First-principles data

| crystal | space group | functional | result |
|---|---|---|---|
| YRuAl | #189 | WC | unit cell volume 166.4 Å³; number of formula units Z 3 |
| Ga4AsBi3 | I-42m | SevenNet-0 (machine-learned potential) | unit cell volume (Z = 2) 490.8 Å³ |
| AuInSn$_{2}$ | #187 | DFT (PBEsol) | unit cell volume 203.2 Å³; number of atoms in the cell 8; volume per atom 25.40 Å³ |
| CsGaGeBrCl5 | P1 | DFT (PBEsol) | unit cell volume (Z = 1) 291.0 Å³ |
| Sc4AgZn2Al | R-3m | PET-MAD-S 1.6 (machine-learned potential) | unit cell volume (hexagonal axes, 24 atoms) 460.8 Å³; volume per atom 19.20 Å³ |
| Ni$_{3}$Ga | #225 | r2SCAN meta-GGA | unit cell volume 177.1 Å³; number of atoms in the cell 16; volume per atom 11.07 Å³ |
| Sr$_{3}$LaFe$_{4}$O$_{12}$ | #167 | r²SCAN+U | unit cell volume (hexagonal axes) 1392 Å³; number of formula units Z 6; volume per atom 11.60 Å³ |
| CsBiCl$_{6}$ | #166 | r2SCAN meta-GGA | unit cell volume (hexagonal axes, 24 atoms) 833.4 Å³ |
| W$_{2}$SiO$_{6}$ | #62 | r2SCAN meta-GGA | unit cell volume (Z = 4) 403.6 Å³ |
| FrKBr2 | R-3m | r²SCAN+rVV10 | unit cell volume (hexagonal axes, Z = 3) 501.6 Å³ |
| TiNiCuCd | P4mm | MACE-MPA-0 (machine-learned potential) | unit cell volume (4 atoms) 60.26 Å³ |
| HfRh4Zn2Si | P4/mmm | PET-MAD-S 1.6 (machine-learned potential) | unit cell volume (8 atoms) 112.0 Å³ |
| Y2MoO7 | P-1 | r²SCAN+rVV10 | unit cell volume (Z = 8) 1062 Å³; volume per atom 13.28 Å³ |
| NaIn2SbO6 | R3 | r2SCAN meta-GGA | unit cell volume (hexagonal axes, 30 atoms) 378.9 Å³; volume per atom 12.63 Å³ |
| Sr$_{4}$AuZn$_{3}$ | #25 | HSE12 | unit cell volume (Z = 1) 257.1 Å³ |
| RuSnSi2As5 | P4mm | r²SCAN+rVV10 | unit cell volume 184.6 Å³; number of atoms in the cell 9 |
| NiTcO$_{3}$ | #161 | HSE06 hybrid DFT | unit cell volume (hexagonal axes) 310.5 Å³; number of formula units Z 6; volume per atom 10.35 Å³ |
| TaWC2 | R-3m | MACE-MPA-0 (machine-learned potential) | unit cell volume (hexagonal axes) 129.6 Å³; number of formula units Z 3; volume per atom 10.80 Å³ |
| Al$_{6}$PAs$_{5}$ | #156 | DFT (PBEsol) | unit cell volume (Z = 1) 270.5 Å³; volume per atom 22.54 Å³ |
| ZrPt | #63 | revPBE | unit cell volume 156.9 Å³; number of formula units Z 4 |
| CsYCdSe$_{3}$ | #63 | r2SCAN meta-GGA | unit cell volume (Z = 4) 769.9 Å³; volume per atom 32.08 Å³ |
| W$_{2}$MoCo$_{2}$Si$_{4}$ | #156 | DFT (PBEsol) | unit cell volume (9 atoms) 131.8 Å³ |
| TaMnCoAl | F-43m | HSE06 hybrid DFT | unit cell volume (Z = 4) 203.5 Å³; volume per atom 12.72 Å³ |
| ScTiNb$_{2}$C$_{3}$N | #11 | r2SCAN meta-GGA | unit cell volume (32 atoms) 352.0 Å³ |